Calculated properties

## hexagonal Hf4GaC2Se [P-6m2, No. 187]
r²SCAN+rVV10 results
unit-cell volume: 127.0 Å³
number of formula units Z: 1
volume per atom: 15.87 Å³

## Mg5B14 [P6/mmm]
DFT (PBE) results
unit-cell volume (19 atoms): 169.5 Å³

## hexagonal IrAl3 [P63/mmc, No. 194]
DFT (r2SCAN) results
unit-cell volume (8 atoms): 122.3 Å³

## tetragonal Ca2NiN2 [I4/mmm, No. 139]
r²SCAN+rVV10 results
cell volume V (Z = 2): 151.4 Å³

## MgTe [P4/nmm]
HSE06+D3 results
unit cell volume: 108.8 Å³
number of atoms in the cell: 4
volume per atom: 27.20 Å³

## tetragonal Rb2CaMgAs2 [P-4m2, No. 115]
SOGGA results
volume of the conventional unit cell: 184.1 Å³
number of formula units Z: 1

## wolframite InTaO4 [P2/c]
hybrid DFT (HSE06) results
unit cell volume: 144.7 Å³
number of formula units Z: 2
volume per atom: 12.06 Å³

## tetragonal Hg2SeTe [P-4m2, No. 115]
PBEsol+D3(BJ) results
conventional cell volume (4 atoms): 119.3 Å³
volume per atom: 29.82 Å³

## tetragonal SnGe4S3Te2 [I4mm, No. 107]
DFT (PBEsol) results
cell volume V (20 atoms): 470.4 Å³
volume per atom: 23.52 Å³

## RhPd2In6 [P-3m1]
PET-MAD-S 1.6 (machine-learned potential) results
cell volume V (9 atoms): 194.8 Å³

## monoclinic InV3O8 [C2/c, No. 15]
r²SCAN+U results
unit cell volume: 1222 Å³
number of atoms in the cell: 96

## tetragonal Zr4Ta4HgAu3 [I4mm, No. 107]
hybrid DFT (HSE06) results
unit cell volume: 465.6 Å³
number of atoms in the cell: 24
volume per atom: 19.40 Å³

## tetragonal Ba4Sr4Ca5 [I4/m, No. 87]
PET-OMat-S (machine-learned potential) results
volume of the conventional unit cell: 1368 Å³
number of atoms in the cell: 26
volume per atom: 52.61 Å³

## tetragonal BaAl2TiO6 [P4/mmm, No. 123]
DFT (PBEsol) results
volume of the unit cell (Z = 1): 102.0 Å³
volume per atom: 10.20 Å³

## monoclinic BaVAs2O8 [C2/m, No. 12]
DFT (r2SCAN) results
volume of the conventional unit cell: 346.3 Å³
number of formula units Z: 2
volume per atom: 14.43 Å³

## L12 NbAl3
DFT (PBEsol) results
cell volume (4 atoms): 62.39 Å³

## HgPO2I [P21/m]
r²SCAN+rVV10 results
cell volume V: 202.1 Å³
number of atoms in the cell: 10

## 33R-SiC
DFT (r2SCAN) results
cell volume V (hexagonal axes): 681.4 Å³
number of atoms in the cell: 66
volume per atom: 10.32 Å³

## rhombohedral YGaO3 [R32, No. 155]
DFT (PBEsol) results
unit cell volume (hexagonal axes): 359.7 Å³
number of atoms in the cell: 30

## rhombohedral Pb4CdSe5 [R-3m, No. 166]
GFN1-xTB (tight binding) results
volume of the unit cell (hexagonal axes, Z = 3): 775.4 Å³
volume per atom: 25.85 Å³

## orthorhombic WRh2Co [Ama2, No. 40]
HSE12 results
remark: doubtful
cell volume (Z = 4): 215.9 Å³

## hexagonal GaTeCl [P63mc, No. 186]
r²SCAN+rVV10 results
unit-cell volume (6 atoms): 183.2 Å³

## Na3AlF6 [Fm-3m]
DFT (r2SCAN) results
unit cell volume: 486.4 Å³
number of formula units Z: 4
volume per atom: 12.16 Å³

## rhombohedral Mg5Mn2Se3Te4 [R3m, No. 160]
DFT (PBEsol) results
unit cell volume (hexagonal axes): 1235 Å³
number of formula units Z: 3
volume per atom: 29.41 Å³